DFT results

According to r²SCAN, Nb₃Ru₄Al in P4/mmm, #123 has a mean ε2 over 800–2500 nm (interband only, no Drude term) of 38. At the r²SCAN level, YZr2Cu4Ge4 in Immm shows a mean ε2 over 800–2500 nm (interband only, no Drude term) of 23. According to r²SCAN, La₂Rh₃CuAs₄ in P-4m2, #115 has a mean ε2 over 800–2500 nm (interband only, no Drude term) of 30. At the r²SCAN level, YRh6In5 in Cmmm shows a mean ε2 over 800–2500 nm (interband only, no Drude term) of 26. According to r²SCAN, Nb₃SiN in Cmcm, #63 has a mean ε2 over 800–2500 nm (interband only, no Drude term) of 48. According to r2SCAN+rVV10, CaYbAsBr in R3m has a mean ε2 over 800–2500 nm (interband only, no Drude term) of 4.2. According to r²SCAN, ZrRhPdAu in Pmmm, #47 has a mean ε2 over 800–2500 nm (interband only, no Drude term) of 13. At the r²SCAN level, Pd9In2Sn in P4/mmm shows a mean ε2 over 800–2500 nm (interband only, no Drude term) of 30.